DFT results

| Crystal | Space group | Theory | Result |
|---|---|---|---|
| Hf5N2 | C2/c | r2SCAN+rVV10 | shear modulus 90 GPa; Young's modulus 232 GPa |
| La3BiSn4O14 | R-3m | r²SCAN | shear modulus 83.5 GPa; Young's modulus 216 GPa; Poisson ratio 0.29; density 7.18 g/cm³; hydrostatic bulk modulus 173 GPa; universal anisotropy index 0.01 |
| Mg10Si3O14F4 | Pnnm | r²SCAN | shear modulus 99.2 GPa; Young's modulus 245 GPa; Poisson ratio 0.23; density 3.44 g/cm³; hydrostatic bulk modulus 153 GPa; universal anisotropy index 0.01 |
| AgGa2AsSe2 | I-4m2 | r2SCAN+rVV10 | shear modulus 23 GPa; Young's modulus 62 GPa |
| ZrTi3Se6 | R-3 | r²SCAN | shear modulus 42.6 GPa; Young's modulus 102 GPa; Poisson ratio 0.20; density 5.38 g/cm³; hydrostatic bulk modulus 57.1 GPa; universal anisotropy index 0.16 |
| copper(II) chromate (CuCrO4) | Cmcm | r2SCAN+U | shear modulus 40 GPa; Young's modulus 104 GPa |
| Zr3PbN | Cmcm | r²SCAN | shear modulus 51 GPa; Young's modulus 135 GPa |
| CrV3O8 | P-1 | r2SCAN+U | shear modulus 60 GPa; Young's modulus 160 GPa |